Calculated properties

Al2La3I4 (P3m1); DFT (r2SCAN); E_form -1.32 eV per atom
Au7Al3 (C2/m); PET-OMat-S (machine-learned potential); E_form -0.28 eV per atom